compound & symmetry & theory & cell volume V [Å³] & number of formula units Z \\
\hline
V3W3Si2 & Pmm2 & r2SCAN+rVV10 & 109.9 & 1 \\